First-principles data

bismuth antimonide (BiSb) (Imm2) | r2SCAN+rVV10 | unit cell volume 132.2 Å³ | number of atoms in the cell 4
Hf4Ag3PdCu4 (I4mm) | MACE-MPA-0 (machine-learned potential) | volume of the unit cell (24 atoms) 403.6 Å³ | volume per atom 16.82 Å³
Pb₃Ge₅ (P3m1) | PBEsol | unit-cell volume 223.3 Å³ | number of formula units Z 1
In₈Al₂AsPSb₈ (C222) | PBEsol | unit cell volume (40 atoms) 1274 Å³ | volume per atom 31.86 Å³
Sc3As2Se (Immm) | PBEsol | volume of the unit cell 237.0 Å³ | number of formula units Z 2 | volume per atom 19.75 Å³
ScY2AlO6 (C2/m) | MACE-MPA-0 (machine-learned potential) | conventional cell volume (20 atoms) 233.0 Å³
Nb₂Cr₂C₃ (C2/m) | r2SCAN+rVV10 | unit cell volume (Z = 2) 154.6 Å³
ordered Hg₀.₅Zn₀.₅Se (P3m1) | PBEsol | unit-cell volume 102.2 Å³ | number of atoms in the cell 4
Y₅Ga₂Ge (I4/mcm) | r²SCAN | volume of the unit cell (Z = 4) 811.8 Å³
δ′-niobium(III) nitride | mBEEF | volume of the unit cell 41.95 Å³ | number of formula units Z 2
TiPtSi₂ (Pmn2₁) | PBEsol | volume of the unit cell 113.3 Å³ | number of formula units Z 2 | volume per atom 14.17 Å³
VAu4 (I4/m) | PBE | unit cell volume 172.5 Å³ | number of formula units Z 2 | volume per atom 17.25 Å³
LuHfCo₆B₄ (P6/mmm) | r²SCAN | volume of the conventional unit cell 122.4 Å³ | number of formula units Z 1
boron antimonide (BSb) (P4₂/mnm) | PBEsol | cell volume V (8 atoms) 150.2 Å³ | volume per atom 18.78 Å³
UMoO₅ (P222₁) | r2SCAN+rVV10 | cell volume (14 atoms) 193.1 Å³ | volume per atom 13.79 Å³
Hg2Cd2Se2TeS (P1) | AM05 | unit-cell volume 235.3 Å³ | number of atoms in the cell 8
Ruddlesden-Popper Sr2TiO4 (I4/mmm) | r2SCAN+rVV10 | unit-cell volume 188.6 Å³ | number of atoms in the cell 14
InGaAl₂P₄ (Amm2) | optPBE-vdW | unit cell volume 357.5 Å³ | number of formula units Z 2
Mo₃Rh₄Co (Cmm2) | OFR2 | cell volume V (16 atoms) 221.7 Å³
Sr₃Li₂AuSn₃ (R32) | HSE06 | unit cell volume (hexagonal axes, Z = 3) 747.4 Å³ | volume per atom 27.68 Å³
SnGeSi4N8 (R3m) | GFN1-xTB (tight binding) | cell volume V (hexagonal axes) 398.7 Å³ | number of formula units Z 3 | volume per atom 9.492 Å³
HfTi₂O₆ (C2) | SevenNet-0 (machine-learned potential) | cell volume (18 atoms) 372.0 Å³
Li₂BaMgAs₂O₈ (P-3) | PBEsol+D3 | cell volume 167.0 Å³ | number of formula units Z 1
Sc2Pt7Al12 (P-6) | r²SCAN | unit cell volume (21 atoms) 342.3 Å³